First-principles data

Formula  Method  Remark  Unrelaxed work of separation [J/m²]  Spacing [Å]  Work function of the contact [eV]  Change of vacuum level on adding the sheet [eV]
HfN(100)/PtS$_2$ monolayer contact  r²SCAN+rVV10  the sheet didn't stay whole  2.66  2.54  2.25  2.93
PtTe$_2$/MoSi$_2$N$_4$ monolayer contact  r²SCAN+rVV10  -  0.274  3.538  4.419  -0.177
Sb(0001)/PtS$_2$ monolayer contact  r²SCAN+rVV10  -  0.263  3.28  4.13  0.608
Ru(10-11)/MoSi$_2$N$_4$ monolayer contact  r²SCAN+rVV10  -  0.627  2.514  5.102  -1.535